BaMnSc2S5 [P6_3/mmc] | DFT (r2SCAN) | volume: 24.6 Å³/atom
Na2ZnTiO4 [I-4] | DFT (r2SCAN) | Ti–O nearest-neighbor distance: 1.82 angstrom | Zn–O nearest-neighbor distance: 1.96 angstrom | Na–O nearest-neighbor distance: 2.29 angstrom
lanthanum platinum borocarbide [I4/mmm] | DFT (r2SCAN) | interband contribution to ε_2 at 0.5 eV: 15 | interband contribution to ε_2 at 0.75 eV: 10 | interband contribution to ε_2 at 1 eV: 12 | interband contribution to ε_2 at 1.25 eV: 13 | interband contribution to ε_2 at 1.5 eV: 14 | interband contribution to ε_2 at 2 eV: 13
Mn2Fe3W(PO4)6 [R3] | r2SCAN+U | calculated energy gap: 1.91 eV
La2OsAgC [P4/mmm] | DFT (r2SCAN) | width of the energy range where the principal components of Re ε differ in sign: 0.00 eV | average interband ε₂ between 800 and 2500 nm: 19
Ti5C4O [R-3m] | DFT (r2SCAN) | formation enthalpy: -1.37 eV/atom
MgCu2-type BaPd2 | DFT (r2SCAN) | electron–phonon coupling constant λ: 0.13 | relative contribution of the three lowest phonon branches to λ: 37 % | SC transition temperature (Tc): 0.00 K | T_c (anisotropic): 0.00 K | electronic heat capacity coefficient renormalised by electron-phonon coupling: 1.6 mJ/(K² mol of formula units) | sum of the spin-up and spin-down DOS at the Fermi energy: 0.20 per eV per atom
Y3V2N6 [I4/mmm] | DFT (r2SCAN) | bare Drude plasma energy: 2.85 eV | smallest principal value of unscreened ħω_p: 1.05 eV | energy of the lowest plasmon mode: 12.97 eV | solar absorptance α_s (opaque): 64 % | T_lum (film thickness 10 nm): 37 % | width of the energy range where the principal components of Re ε differ in sign: 0.60 eV
monolayer GeS stacked on monolayer SnSe2 | HSE06 with r2SCAN's spin-orbit shift | calculated energy gap of SnSe2: 1.45 eV | calculated energy gap of GeS: 2.38 eV
LaCrFeC2 [I-4m2] | DFT (r2SCAN) | bare Drude plasma energy: 3.33 eV | smallest principal value of unscreened ħω_p: 3.07 eV | energy of the lowest plasmon mode: 11.91 eV | LSPR quality factor −ε′/ε″ (λ = 633 nm): 0.02 | solar absorptance α_s (opaque): 48 % | T_lum (film thickness 10 nm): 31 %
Cu2GaBSe4 [I-4] | DD-r2SCANH with spin-orbit coupling | calculated energy gap: 2.07 eV
Cu3AlS4 [I-42m], +2.25% [001] uniaxial strain | DFT (LDA) | DOS within ~0.2 eV of E_F: 0.675 states/eV per atom
Mn6GePo4 [P4/nmm] | hybrid DFT (HSE06) | calculated smallest valence-to-conduction band separation at the same k-point: 0.83 eV
NiTeO4 [Imma] | r2SCAN+U | nickel phonon band centre: 228 1/cm | tellurium phonon band centre: 239 1/cm | oxygen phonon band centre: 467 1/cm
rutile niobium(IV) oxide [P4_2/mnm] | DFT (r2SCAN) | calculated energy gap: 0.00 eV [expt.: NbO2 (I41/a): band gap = 0.88 eV]
LiSrUBr6 [P-31c] | r2SCAN+U | Li–Br nearest-neighbor distance: 2.78 angstrom | U–Br nearest-neighbor distance: 2.93 angstrom | Sr–Br nearest-neighbor distance: 3.07 angstrom
heterosite ferric orthophosphate | r2SCAN+U | CBM effective mass: 18.00 m_0
non-crystalline SiO2–B2O3 (83.7 mol% SiO2, 16.3 mol% B2O3) | r2SCAN+rVV10 (remark: a learned potential made the glass; the cells have voids) | longitudinal sound velocity: 5.31 km/s | transverse sound speed c_T: 3.16 km/s
TiO2(101) [I4_1/amd] on top of tetragonal RuO2(100) | r2SCAN+rVV10 (remark: an idealized interface; this method failed its lab check) | clamped-ion inverse interface capacitance: 1.4 m²/F | clamped-ion EOT penalty: 0.5 angstrom
Hf4NiSi [I422] | DFT (r2SCAN) | DOS at the Fermi level (SOC included): 1.01 per eV per atom | E_coh (SOC): 6.06 eV/atom
BaGdCuSe2S [Cmcm] | r2SCAN+rVV10 | occupied Cu 3d band centre relative to the VBM: -1.79 eV | electron occupation of the 4p subshell per selenium atom: 5.0 | occupied Se 4p band centre relative to the VBM: -2.38 eV | electron occupation of the 3p subshell per sulfur atom: 5.0 | occupied S 3p band centre relative to the VBM: -3.29 eV
Ti3Ta2Al2 [R-3m] | DFT (r2SCAN) | DOS at the Fermi level (SOC included): 0.86 per eV per atom | E_coh (SOC): 5.40 eV/atom
rhombohedral cesium tribromogermanate | HSE06+SOC | thermopower S (undoped, T = 900 K): 259 μV/K
TlIn2PaBr8 [P2/m] | r2SCAN+rVV10 | formation enthalpy: -1.15 eV/atom
Zr2ZnGa [P2_1/m] | DFT (r2SCAN) | real relative permittivity (n² − k²) at 633 nm: 3.6 | imaginary relative permittivity (2nk) at 633 nm: 13
AgGaSeS [P-4m2], 2 + 2 superlattice | hybrid DFT (HSE06) | D_calc: 5.135 g cm⁻³ | average distance from each atom to its closest neighbor: 2.418 angstrom | length of lattice vector a: 3.864 angstrom | c lattice constant: 12.50 angstrom | average distance from Se to its 4 nearest neighbors: 2.538 angstrom | average distance from S to its 4 nearest neighbors: 2.442 angstrom
C17H17NO4Zn [C2], nitrogen-site vacancy (V_{N}), in equilibrium with the host's decomposition products | r2SCAN+rVV10 with HSE06 band edges | defect formation energy with E_F halfway between the VBM and CBM: 0.97 eV
Sc2MnAlBi [Cmcm] | r2SCAN+rVV10 | calculated energy gap: 0.00 eV
C4H8Br4O2Sn [Pbcn] | r2SCAN+rVV10 | electron effective mass along a: 0.49 m_0 | electron effective mass along c: 0.70 m_0 | effective mass of electrons along the crystallographic b axis: 4.6 m_0
YSc3 [Pmmn] | DFT (r2SCAN) | number of interstitial electrons per formula unit: 0.26
Zr2SnC MAX phase [P63/mmc] | AM05 (remark: doubtful: it includes the strain energy of another functional's geometry) | formation enthalpy: -0.88 eV/atom
La4Bi2AsSe [P2/m] | r2SCAN+rVV10 | C46: 19.7 GPa